Computed values

According to DFT-r2SCAN, Al1 B4 Ta1 (space group P6/mmm) has a √⟨v_F²⟩ of 8.52 10⁵ m/s.